Calculated properties

Compound  Space group  Theory  Result
YVCo3  Pmmn  r²SCAN  cell volume V 770.0 Å³; number of atoms in the cell 50
Cs3S2Se2Ta  Fmm2, no. 42  PET-OMAD-S (machine-learned potential)  volume of the conventional unit cell 1198 Å³; number of formula units Z 4; volume per atom 37.43 Å³
S2Se2SnTi  P3m1, no. 156  rev-vdW-DF2  unit cell volume (Z = 2) 270.7 Å³; volume per atom 22.56 Å³
AlNb6Re  Pm-3, no. 200  PET-MAD-S 1.6 (machine-learned potential)  volume of the unit cell (8 atoms) 139.4 Å³
Sb2O3  Fd-3m  rev-vdW-DF2  unit cell volume 1399 Å³; number of formula units Z 16; volume per atom 17.49 Å³
SiSn  Fm-3m, no. 225  GGA-PBEsol  volume of the unit cell 174.7 Å³; number of atoms in the cell 8
La3InC  Pm-3m  MACE-MPA-0 (machine-learned potential)  cell volume V (Z = 1) 138.6 Å³; volume per atom 27.72 Å³
La2LuO6Y  P2_1/c, no. 14  r²SCAN  conventional cell volume 299.0 Å³; number of atoms in the cell 20; volume per atom 14.95 Å³
MoW  Cmme, no. 67  SevenNet-0 (machine-learned potential)  volume of the unit cell (8 atoms) 129.0 Å³
BaF6Th  P-6, no. 174  PBE0  unit cell volume 147.6 Å³; number of formula units Z 1; volume per atom 18.45 Å³
tungstenite (S2W)  P6_3/mmc, no. 194  r2SCAN+rVV10  cell volume (6 atoms) 108.8 Å³; volume per atom 18.14 Å³
Ca2Se4Ti  Immm, no. 71  r²SCAN  cell volume V (14 atoms) 333.3 Å³; volume per atom 23.81 Å³
CdFe2Si  P4/mmm, no. 123  WC  conventional cell volume 50.94 Å³; number of atoms in the cell 4
CoFe2Ni5  Cmmm  MEAM (force field)  cell volume (Z = 2) 180.0 Å³
Cl2CsTl  P-3m1, no. 164  PET-MAD-S 1.6 (machine-learned potential)  cell volume 150.4 Å³; number of atoms in the cell 4
FTl  Cmcm, no. 63  rev-vdW-DF2  unit cell volume (Z = 4) 182.6 Å³
LaPdGa2  R-3m  r²SCAN  cell volume V (hexagonal axes) 257.3 Å³; number of formula units Z 3
AlBi4Mn4  I4/m, no. 87  r²SCAN  volume of the unit cell 422.3 Å³; number of atoms in the cell 18
Co2AlSi  P4/mmm  GAM  unit-cell volume (4 atoms) 43.08 Å³
EuNi2Sb2  I4/mmm  r²SCAN  volume of the unit cell (Z = 2) 205.3 Å³
Ba2PdCuAl6  R-3m  r2SCAN+rVV10+SOC  volume of the conventional unit cell (hexagonal axes) 675.9 Å³; number of atoms in the cell 30; volume per atom 22.53 Å³
Ga3AlP2As2  Cm  GGA-PBEsol  volume of the unit cell 342.8 Å³; number of formula units Z 2
AgCuSn  I4/mmm  r²SCAN  volume of the conventional unit cell 221.1 Å³; number of atoms in the cell 12
HfNbS4  P-3m1  r2SCAN+rVV10  unit-cell volume (12 atoms) 251.0 Å³